DFT results

formula  space group  functional  remark  result
Al5TiRh4  P4/mmm, #123  PBEsol  -  unit cell volume 136.9 Å³; number of atoms in the cell 10
KBa7MgAl12SbO24  R3m  r2SCANh  -  unit-cell volume (hexagonal axes) 2683 Å³; number of atoms in the cell 138
Al2Zn2Y  Fmmm, #69  HSE06  -  unit cell volume (20 atoms) 369.8 Å³
K2SbH  P31, #144  r2SCAN+rVV10  -  unit cell volume 432.7 Å³; number of formula units Z 3; volume per atom 36.06 Å³
Sn6STe5  P-3m1, #164  PBEsol  -  volume of the conventional unit cell 356.2 Å³; number of formula units Z 1
TiNpFeO6  P42nm, #102  r2SCAN+U  -  unit cell volume 212.9 Å³; number of atoms in the cell 18; volume per atom 11.83 Å³
B1 zirconium(IV) carbide  -  r2SCAN+rVV10  -  unit-cell volume 104.0 Å³; number of atoms in the cell 8
Si5Ge3  P1, #1  GFN1-xTB (tight binding)  -  cell volume V 168.1 Å³; number of formula units Z 1
holmium digermanate pyrogermanate  -  r2SCAN  -  conventional cell volume 567.6 Å³; number of formula units Z 4
diamond-cubic Ge  Fd-3m  LDA  -  volume of the conventional unit cell 174.8 Å³; number of atoms in the cell 8
SnTiS3Se  P3m1, #156  MACE-MPA-0+D3(BJ) (machine-learned potential)  -  conventional cell volume (Z = 1) 129.7 Å³; volume per atom 21.62 Å³
2H-tungsten(IV) telluride  -  vdW-DF-C09  -  cell volume (Z = 2) 148.8 Å³
TiNa2Cl4  Pbam, #55  r2SCAN+U  -  cell volume V 320.3 Å³; number of formula units Z 2
CuLaBaS3  Pnma, #62  r2SCAN  -  unit cell volume 570.7 Å³; number of atoms in the cell 24; volume per atom 23.78 Å³
Mn3SiB  P-6m2, #187  r2SCAN  -  cell volume V (5 atoms) 58.30 Å³
RuOF2  Immm, #71  r2SCAN+rVV10  -  volume of the unit cell (Z = 2) 95.36 Å³; volume per atom 11.92 Å³
CuPt2Co5  P3m1, #156  PET-OMat-S (machine-learned potential)  -  unit-cell volume (Z = 1) 99.92 Å³
AgYSTe  C2/m, #12  MACE-MPA-0 (machine-learned potential)  -  volume of the unit cell 419.0 Å³; number of formula units Z 4
Ag3Na3As2  R-3m, #166  AM05  -  unit-cell volume (hexagonal axes) 555.4 Å³; number of formula units Z 3; volume per atom 23.14 Å³
WHfS3Se  R3m, #160  r2SCAN+D3(BJ)  -  unit cell volume (hexagonal axes) 368.3 Å³; number of atoms in the cell 18
TaBa3F11  Fmmm, #69  r2SCAN+rVV10  -  unit cell volume 1931 Å³; number of formula units Z 8
Bi2SF4  R-3m, #166  r2SCAN+rVV10  -  conventional cell volume (hexagonal axes) 312.1 Å³; number of formula units Z 3
CoNi2Si6  I4/mmm  PBE  -  unit-cell volume (Z = 2) 236.2 Å³
Al6Co4RhAg  I4/mmm, #139  r2SCAN  -  volume of the conventional unit cell 296.5 Å³; number of atoms in the cell 24
K2OsBr6 (dipotassium hexabromoosmate)  Fm-3m, #225  r2SCAN  -  conventional cell volume 1107 Å³; number of formula units Z 4
BiY6O12  R-3, #148  r2SCAN  -  conventional cell volume (hexagonal axes) 794.0 Å³; number of atoms in the cell 57
HgSnSe2  Cm, #8  PBE+D3(BJ)  -  volume of the unit cell 210.4 Å³; number of formula units Z 2; volume per atom 26.30 Å³
calcite-type aluminium orthoborate  -  r2SCAN+rVV10  -  unit cell volume (hexagonal axes, Z = 6) 236.0 Å³; volume per atom 7.866 Å³
V2Si2O7  Fd-3m, #227  r2SCAN+U  -  cell volume V (Z = 8) 759.4 Å³; volume per atom 8.630 Å³
MgHfO3  P4mm  vdW-DF2  doubtful: it relaxed to a cell whose proportions differ from the given one's by over 8%  cell volume V (Z = 1) 74.01 Å³; volume per atom 14.80 Å³
Ni4BP  P4/mmm, #123  r2SCAN  -  unit cell volume 63.00 Å³; number of formula units Z 1
Sn2PtS6  C2/m  r2SCAN+D3(BJ)  -  unit cell volume (Z = 2) 388.8 Å³; volume per atom 21.60 Å³